{"formula": "wurtzite aluminum nitride", "sg": "P6₃mc, hexagonal", "xc": "r2SCAN+rVV10 with the gap of HSE06, with independent particles", "film's extinction coefficient k at 365 nm": 0.00, "film's refractive index n at 365 nm": 2.09}